defect chalcopyrite mercury thiogallate was studied in r2SCAN+D4, where its conventional cell volume equals 314.6 Å³, its number of atoms in the cell equals 14 and its volume per atom equals 22.47 Å³.